{"compound": "monoclinic ZnCrF5", "space_group": "C2/c, no. 15", "method": "r2SCAN+U", "effective DOS N_v (T = 300 K) [cm⁻³]": 3.8e+20, "E(VB) − E(VB−1) in the spin channel of the valence-band maximum [eV]": 0.02, "energy separation between the spin-up and spin-down valence-band maxima [eV]": 1.50}